Simulation summary

| Crystal | Symmetry | Method | Formation energy from the elements [eV/atom] |
|---|---|---|---|
| TiPoO4 | Cc, #9 | r²SCANh | -2.12 |
| Na2CuP | Pnma, #62 | r2SCAN | -0.41 |
| Ca5Ta4O15 | P-3m1, #164 | r2SCAN | -3.24 |
| Ta4Mo3 | C2/m, #12 | r2SCAN | -0.17 |